Simulation summary

Task: estimate the r²SCAN result for La4AuGe3 [Pmm2, #25].
Answer: mass density 7.32 g/cc

Q: What does r²SCAN give for NaSr2OsO6 [P21/c]?
A: The 5d orbital population per Os atom (occupied states) is 4.8, the Os 5d-band center vs. EF (occupied states) is -6.54 eV, the 2p orbital population per O atom (occupied states) is 5.0 and the O 2p-band center vs. EF (occupied states) is -3.50 eV.